Simulation summary

1. BaIn2O2 (space group I41/amd), in the BaAu2O2 lattice: HSE06 frequency of the lowest Γ-point optical mode (negative values denote imaginary frequencies) -344.3 cm⁻¹
2. tantalum tetratelluride (space group P4/mcc): LDA frequency of the lowest Γ-point optical mode (negative values denote imaginary frequencies) 38.21 cm⁻¹
3. Tl3OCl (space group C2/m): rVV10 frequency of the lowest Γ-point optical mode (negative values denote imaginary frequencies) 21.42 cm⁻¹
4. HfTaV4 (space group F-43m): PET-OMat-S (machine-learned potential) frequency of the lowest Γ-point optical mode (negative values denote imaginary frequencies) 134.0 cm⁻¹
5. Li2HgBr4 (space group P-42m): PBEsol frequency of the lowest Γ-point optical mode (negative values denote imaginary frequencies) 34.14 cm⁻¹, average electronic part of the relative permittivity 3.704, static refractive index n(0) averaged over directions 1.925, linear birefringence (e-ray index minus o-ray index) 0.006
6. Ca3W2P6 (space group I4/mmm): PET-OMat-S (machine-learned potential) frequency of the lowest Γ-point optical mode (negative values denote imaginary frequencies) -140.1 cm⁻¹
7. Cd5ZnSeS3Te2 (space group Cm): r2SCAN frequency of the lowest Γ-point optical mode (negative values denote imaginary frequencies) 32.90 cm⁻¹
8. NbOsBi (space group F-43m), in the NbOsSb lattice: r2SCAN frequency of the lowest Γ-point optical mode (negative values denote imaginary frequencies) 178.2 cm⁻¹
9. Pd12Ag3Sn (space group P4/mmm): MACE-MPA-0 (machine-learned potential) frequency of the lowest Γ-point optical mode (negative values denote imaginary frequencies) 49.38 cm⁻¹
10. RbIrSe2 (space group R-3m): GAM frequency of the lowest Γ-point optical mode (negative values denote imaginary frequencies) 62.89 cm⁻¹
11. α-cristobalite silica: r2SCAN frequency of the lowest Γ-point optical mode (negative values denote imaginary frequencies) 49.61 cm⁻¹
12. KPt2As2 (space group I4/mmm), on the lattice of KCo2As2: r2SCAN frequency of the lowest Γ-point optical mode (negative values denote imaginary frequencies) 47.39 cm⁻¹
13. Au2CrO2 (space group P-3m1), -0.5% (0001) biaxial strain: r2SCAN frequency of the lowest Γ-point optical mode (negative values denote imaginary frequencies) 14.30 cm⁻¹
14. Zn2SbTe (space group P-6m2): MACE-MPA-0 (machine-learned potential) frequency of the lowest Γ-point optical mode (negative values denote imaginary frequencies) 61.00 cm⁻¹
15. 2H-WSe2 (space group P63/mmc), +6.75% shear strain between [1-100] and [11-20]: rev-vdW-DF2 frequency of the lowest Γ-point optical mode (negative values denote imaginary frequencies) 17.01 cm⁻¹
16. Bi2Se2Te (space group I4/mmm): PBEsol frequency of the lowest Γ-point optical mode (negative values denote imaginary frequencies) -58.95 cm⁻¹
17. tin sesquiselenide (space group P-3m1): rVV10 frequency of the lowest Γ-point optical mode (negative values denote imaginary frequencies) 37.06 cm⁻¹
18. AlPO4 (space group F-43m), on the lattice of AlVO4: HSE06 frequency of the lowest Γ-point optical mode (negative values denote imaginary frequencies) 191.2 cm⁻¹
19. Hf2MnAu (space group P4/mmm): HSE12s frequency of the lowest Γ-point optical mode (negative values denote imaginary frequencies) 99.73 cm⁻¹
20. Sc4AsSb2Bi (space group P2/m): PBEsol frequency of the lowest Γ-point optical mode (negative values denote imaginary frequencies) 68.37 cm⁻¹
21. MgTlAsCl6 (space group P312): PET-OMat-S (machine-learned potential) frequency of the lowest Γ-point optical mode (negative values denote imaginary frequencies) 33.45 cm⁻¹
22. HfNbRh6 (space group P4/mmm): PBEsol frequency of the lowest Γ-point optical mode (negative values denote imaginary frequencies) 123.2 cm⁻¹, basal-plane ρe-ph at 300 K 8.251 μΩ cm, phonon-limited resistivity along the c axis at 300 K 10.51 μΩ cm, λep 0.247, electron mean free path λ (300 K) 11.68 nm
23. B2NP (space group P-4m2): vdW-DF2 frequency of the lowest Γ-point optical mode (negative values denote imaginary frequencies) 256.5 cm⁻¹
24. TiIr2In (space group Fm-3m): r2SCAN frequency of the lowest Γ-point optical mode (negative values denote imaginary frequencies) 81.62 cm⁻¹
25. BiSCl (space group P3m1), on the lattice of BiSBr: r2SCAN+D3(BJ) frequency of the lowest Γ-point optical mode (negative values denote imaginary frequencies) 91.63 cm⁻¹
26. Ga2Al2As3Sb (space group Fmm2): r2SCAN frequency of the lowest Γ-point optical mode (negative values denote imaginary frequencies) 82.79 cm⁻¹, average lattice thermal conductivity at 300 K 29.65 W/(m·K), orientation-averaged phonon thermal conductivity at 300 K for isotopically pure material 30.18 W/(m·K)
27. Mg2Co3Ga (space group R-3m): HSE06 (remark: doubtful) frequency of the lowest Γ-point optical mode (negative values denote imaginary frequencies) 100.3 cm⁻¹
28. V3Mo3Al2C4 (space group P3m1): PET-MAD-S 1.6 (machine-learned potential) frequency of the lowest Γ-point optical mode (negative values denote imaginary frequencies) 66.48 cm⁻¹
29. V4Ni (space group C2/m), on the lattice of V4Rh: HSE06 frequency of the lowest Γ-point optical mode (negative values denote imaginary frequencies) 131.0 cm⁻¹
30. Ag2CdSiSe4 (space group I-42m): PET-OMAD-S (machine-learned potential) frequency of the lowest Γ-point optical mode (negative values denote imaginary frequencies) 33.83 cm⁻¹, average lattice thermal conductivity at 300 K 0.624 W/(m·K), lattice thermal conductivity perpendicular to the c axis at 300 K 0.646 W/(m·K), c-axis lattice thermal conductivity at 300 K 0.581 W/(m·K), orientation-averaged phonon thermal conductivity at 300 K for isotopically pure material 0.627 W/(m·K)
31. Sn5S2Se2Te (space group R3m), -1.2% (10-10) biaxial strain: r2SCAN (remark: doubtful: differences from other cells or methods may come from unequal k-meshes, smearings or other settings) frequency of the lowest Γ-point optical mode (negative values denote imaginary frequencies) -71.14 cm⁻¹
32. WNi4 (space group I4/m), -1.2% uniaxial strain along [110]: PBEsol frequency of the lowest Γ-point optical mode (negative values denote imaginary frequencies) 182.3 cm⁻¹